Simulation summary

compound, space group, method, μ_0M [T]
tin molybdenum fluoride Sn2MoF8, P-1, r²SCAN+U+rVV10, 0.14